Computed values

r²SCAN predicts that Pb₂WO₅ in C2/m has an electron polaron level below the CBM of 1.89 eV, an electron self-trapping energy of 0.47 eV and an EST (electron localised on a metal or metalloid) of 0.47 eV.

r²SCAN gives MgRh6SiAs3 in P-6m2 an EFG Vzz (Mg) of 0.02 ×10²¹ V/m², an EFG Vzz (Si) of -0.57 ×10²¹ V/m², a ηQ(Si) of 0.00, an EFG Vzz (As) of -7.41 ×10²¹ V/m², a ηQ(As) of 0.84 and an absolute value of eQV_zz/h at the arsenic nucleus of 55.7 MHz.

RPA+ on r2SCAN's orbitals gives migration of the Zn interstitial in zinc blende gallium(III) phosphide (q = +2) a migration barrier in all three dimensions of 0.63 eV.

optB86b-vdW gives TbB4 in P4/mbm a stiffness matrix element C33 of 439 GPa, a stiffness matrix element C44 of 116 GPa and a stiffness matrix element C66 of 133 GPa.

r²SCAN predicts that Sc₈Fe₂Ga in C2/m has a formation energy of -0.05 eV per atom.

HSE06 predicts that BaSi₄O₉ in P6̄c2 has a volume per atom of 12.3 A^3/atom.

HSE06 gives Rb2HgCl4 in P21/m a calculated Eg (direct) of 4.08 eV, a calculated fundamental gap including spin–orbit effects of 4.07 eV and a calculated smallest direct gap including spin–orbit coupling (SOC) of 4.07 eV.

r2SCAN+U predicts that MgZnNiTi₃O₉ in P3 has a conduction-band effective mass of 9.30 m_0.

r2SCAN + SOC gives C₁₅H₁₁NOS₂ in P1̄ a valence-band spin splitting Δv of 0.00 meV, a spin-splitting coefficient αVB of 0.00 eV Å, a spin-splitting energy ΔE (CB) of 0.00 meV and a conduction-band spin-splitting coefficient α of 0.00 eV Å.

r2SCAN+rVV10 with HSE06 band edges predicts that Sr on Ag's site in Ag2CdGeTe2Se2 in C2 has a donor level (+1/0) above Ev of 0.79 eV and a donor level (+1/0) below Ec of 0.01 eV.

r²SCAN gives Y₂MoAl₃ in R3̄m a formation energy of -0.42 eV per atom.

r²SCAN gives Ga₄NP₂Sb in P3m1 a lowest zone-center optical phonon frequency (negative if imaginary) of 47.34 1/cm.

optB88-vdW gives In₂GaN₃ in P3̄m1 (+2% biaxial strain in the (0001) plane, other dimensions held) (remark: doubtful: the gap is so narrow that the bands may be crossed or inverted) a calculated band gap of 0.07 eV.

r²SCAN gives ScZr₂Fe in Pnma a magnetization M of 0.00 μB/atom.

r²SCAN gives Pu₅Pt₃ in P6₃/mcm an imaginary part of the interband dielectric function at 0.5 eV of 88, an imaginary part of the interband dielectric function at 0.75 eV of 61, an imaginary part of the interband dielectric function at 1 eV of 49, an imaginary part of the interband dielectric function at 1.25 eV of 40, an imaginary part of the interband dielectric function at 1.5 eV of 31 and an imaginary part of the interband dielectric function at 2 eV of 25.

r²SCAN gives Hf(SO4)2 in Pnma an elastic tensor component C44 of 39.8 GPa, an elastic tensor component C55 of 61.1 GPa and an elastic tensor component C66 of 38.1 GPa.